Simulation summary

Formula & Symmetry & Theory & Result \\
\hline
ordered WZr$_{0.5}$Ti$_{0.5}$N$_2$ & Pmm2 & PBEsol & volume of the conventional unit cell 82.05 Å³; number of atoms in the cell 8 \\
La$_3$Y & Cmmm & r2SCAN & volume of the conventional unit cell (Z = 2) 288.6 Å³ \\
Fe5GaAl4 & P4/mmm & r2SCAN & volume of the conventional unit cell 127.9 Å³; number of formula units Z 1 \\
c-ZrO$_2$ & - & rigid-ion Morse (force field) & volume of the conventional unit cell 132.1 Å³; number of formula units Z 4 \\
IrPd$_3$Zn$_4$ & P4/mmm & PBEsol & volume of the conventional unit cell (8 atoms) 108.7 Å³ \\
BaClBr & R-3m & LDA & volume of the conventional unit cell (hexagonal axes) 591.2 Å³; number of atoms in the cell 18; volume per atom 32.85 Å³ \\
AlPO$_4$ & Cm & PBE & volume of the conventional unit cell 685.4 Å³; number of atoms in the cell 36 \\
orthorhombic perovskite SrHfO$_3$ & Pnma & PBEsol & volume of the conventional unit cell (20 atoms) 269.6 Å³ \\
TiMoSi & P4/nmm & HSE06 & volume of the conventional unit cell 91.36 Å³; number of formula units Z 2 \\
WAl$_3$ & I4/mmm & r2SCAN & volume of the conventional unit cell 119.4 Å³; number of formula units Z 2 \\
MgPb$_3$S$_4$ & C2/m & PBEsol & volume of the conventional unit cell 379.3 Å³; number of formula units Z 2 \\
ordered Cd$_{0.8}$Zn$_{0.2}$S & I$\bar{4}$ & HSE06 & volume of the conventional unit cell 486.1 Å³; number of atoms in the cell 20 \\